Simulation summary

With r²SCAN, we obtain for In2Zn2Y [I4/mmm] a mean Bader charge on yttrium atoms of 1.65 e, a mean Bader charge on zinc atoms of -0.55 e and a mean Bader charge on indium atoms of -0.27 e. With r2SCAN+rVV10, we obtain for C10H18I2O4Sn [C2/c] a mean Bader charge on tin atoms of 1.66 e, a mean Bader charge on hydrogen atoms of 0.05 e, a mean Bader charge on carbon atoms of 0.33 e, a mean Bader charge on oxygen atoms of -1.20 e and a mean Bader charge on iodine atoms of -0.54 e. With r²SCAN, we obtain for CuCa2 [C2/m] a mean Bader charge on calcium atoms of 0.99 e and a mean Bader charge on copper atoms of -1.99 e. Calculations on V2Ni5Ir2 [P-1] with r²SCAN yield a mean Bader charge on vanadium atoms of 1.19 e, a mean Bader charge on nickel atoms of -0.14 e and a mean Bader charge on iridium atoms of -0.84 e. Calculations on Zn4Ir2Sr3 [C2/m] with r²SCAN yield a mean Bader charge on strontium atoms of 1.34 e, a mean Bader charge on iridium atoms of -1.55 e and a mean Bader charge on zinc atoms of -0.23 e. Calculations on SnIr4Sr2Sb3 [P-4m2] with r²SCAN yield a mean Bader charge on strontium atoms of 1.42 e, a mean Bader charge on iridium atoms of -1.11 e, a mean Bader charge on tin atoms of 0.62 e and a mean Bader charge on antimony atoms of 0.33 e. With r²SCAN, we obtain for Cr2K2HAsO10 [P3_221] a mean Bader charge on potassium atoms of 0.90 e, a mean Bader charge on chromium atoms of 2.17 e, a mean Bader charge on hydrogen atoms of 0.67 e, a mean Bader charge on arsenic atoms of 2.85 e and a mean Bader charge on oxygen atoms of -0.97 e. Calculations on EuCu2Sb2 [P4/nmm] with r²SCAN yield a mean Bader charge on europium atoms of 1.38 e, a mean Bader charge on copper atoms of -0.14 e and a mean Bader charge on antimony atoms of -0.55 e. Calculations on Co2Ni4Cu [R-3m] with r²SCAN yield a mean Bader charge on cobalt atoms of 0.13 e, a mean Bader charge on nickel atoms of -0.07 e and a mean Bader charge on copper atoms of 0.01 e. Calculations on LaYIn6 [P4/mmm] with r²SCAN yield a mean Bader charge on lanthanum atoms of 1.21 e, a mean Bader charge on yttrium atoms of 1.46 e and a mean Bader charge on indium atoms of -0.45 e. With r²SCAN, we obtain for Ba2Au4Ge3Bi [P-4m2] a mean Bader charge on barium atoms of 1.34 e, a mean Bader charge on gold atoms of -0.76 e, a mean Bader charge on germanium atoms of 0.07 e and a mean Bader charge on bismuth atoms of 0.16 e. With r²SCAN, we obtain for Pt5Ru3 [P4/mmm] a mean Bader charge on ruthenium atoms of 0.39 e and a mean Bader charge on platinum atoms of -0.23 e. Calculations on Sc2RhGa2 [P4/mbm] with r²SCAN yield a mean Bader charge on scandium atoms of 1.54 e, a mean Bader charge on rhodium atoms of -1.17 e and a mean Bader charge on gallium atoms of -0.95 e. Calculations on U2CsO6 [Imma] with r2SCAN+U yield a mean Bader charge on cesium atoms of 0.93 e, a mean Bader charge on uranium atoms of 2.97 e and a mean Bader charge on oxygen atoms of -1.14 e. Calculations on CrMnTlSe3 [P2_1/m] with r²SCAN yield a mean Bader charge on thallium atoms of 0.61 e, a mean Bader charge on manganese atoms of 0.99 e, a mean Bader charge on chromium atoms of 1.24 e and a mean Bader charge on selenium atoms of -0.95 e. Calculations on InBa5Ge2 [I4/mcm] with r²SCAN yield a mean Bader charge on barium atoms of 1.05 e, a mean Bader charge on indium atoms of -1.98 e and a mean Bader charge on germanium atoms of -1.64 e. Calculations on Ta14WFe [Cmmm] with r²SCAN yield a mean Bader charge on tantalum atoms of 0.12 e, a mean Bader charge on tungsten atoms of -0.97 e and a mean Bader charge on iron atoms of -0.65 e. With r²SCAN, we obtain for La5Ge2Bi [I4/mcm] a mean Bader charge on lanthanum atoms of 1.11 e, a mean Bader charge on germanium atoms of -1.86 e and a mean Bader charge on bismuth atoms of -1.82 e. Calculations on CoGe4 [P3121] with r²SCAN yield a mean Bader charge on cobalt atoms of -0.26 e and a mean Bader charge on germanium atoms of 0.06 e. Calculations on SnCaBa2S4 [P2/m] with r2SCAN+rVV10 yield a mean Bader charge on barium atoms of 1.44 e, a mean Bader charge on calcium atoms of 1.54 e, a mean Bader charge on tin atoms of 1.05 e and a mean Bader charge on sulfur atoms of -1.36 e. Calculations on InK2RbSb2 [Ibam] with r2SCAN+rVV10 yield a mean Bader charge on rubidium atoms of 0.71 e, a mean Bader charge on potassium atoms of 0.77 e, a mean Bader charge on indium atoms of 0.38 e and a mean Bader charge on antimony atoms of -1.31 e. With r²SCAN, we obtain for LuInB2O6 [R-3] a mean Bader charge on lutetium atoms of 2.30 e, a mean Bader charge on indium atoms of 2.06 e, a mean Bader charge on boron atoms of 2.42 e and a mean Bader charge on oxygen atoms of -1.53 e. With r²SCAN, we obtain for ordered Hf0.5Ti0.5Ir3 [P4/mmm] a mean Bader charge on hafnium atoms of 1.89 e, a mean Bader charge on titanium atoms of 1.64 e and a mean Bader charge on iridium atoms of -0.59 e. Calculations on RhNi6Zr2 [C2/m] with r²SCAN yield a mean Bader charge on zirconium atoms of 1.66 e, a mean Bader charge on nickel atoms of -0.41 e and a mean Bader charge on rhodium atoms of -0.86 e. With r²SCAN, we obtain for Cu5PdSc6 [Cmmm] a mean Bader charge on scandium atoms of 1.51 e, a mean Bader charge on palladium atoms of -1.85 e and a mean Bader charge on copper atoms of -1.44 e. With r²SCAN, we obtain for Ag13Zn3 [Amm2] a mean Bader charge on silver atoms of -0.07 e and a mean Bader charge on zinc atoms of 0.30 e. With r²SCAN, we obtain for ZnNi2Ti5Zr2 [P4/mbm] a mean Bader charge on zirconium atoms of 0.71 e, a mean Bader charge on titanium atoms of 0.89 e, a mean Bader charge on nickel atoms of -2.13 e and a mean Bader charge on zinc atoms of -1.59 e. With r2SCAN+rVV10, we obtain for ZnDyCsS3 [Cmcm] a mean Bader charge on cesium atoms of 0.83 e, a mean Bader charge on dysprosium atoms of 1.96 e, a mean Bader charge on zinc atoms of 0.86 e and a mean Bader charge on sulfur atoms of -1.21 e. Calculations on InZn2Hf [P4/mmm] with r²SCAN yield a mean Bader charge on hafnium atoms of 1.29 e, a mean Bader charge on zinc atoms of -0.44 e and a mean Bader charge on indium atoms of -0.41 e. With r²SCAN, we obtain for K3CsAs2O5 [Cm] a mean Bader charge on cesium atoms of 0.82 e, a mean Bader charge on potassium atoms of 0.85 e, a mean Bader charge on arsenic atoms of 1.60 e and a mean Bader charge on oxygen atoms of -1.32 e. Calculations on RhNi12Co3 [P4/mmm] with r²SCAN yield a mean Bader charge on cobalt atoms of 0.23 e, a mean Bader charge on nickel atoms of -0.03 e and a mean Bader charge on rhodium atoms of -0.33 e. With r²SCAN, we obtain for In3AgCa [P2_1/m] a mean Bader charge on calcium atoms of 1.38 e, a mean Bader charge on silver atoms of -0.68 e and a mean Bader charge on indium atoms of -0.23 e.